We ran PBEsol+D3(BJ) on sphalerite (zinc monosulfide) and found that its unit-cell volume is 149.8 Å³ and its number of atoms in the cell is 8. When TaAu2 [P6/mmm, #191] is calculated with PET-OMAD-S (machine-learned potential), the unit cell volume is 50.21 Å³ and the number of formula units Z is 1. When olivine-type Tm2ZnS4 is calculated with revPBE, the unit cell volume is 672.3 Å³ and the number of formula units Z is 4. When Li2TeBr6 [P-31m, #162] is calculated with r²SCAN+rVV10, the cell volume (9 atoms) is 246.0 Å³.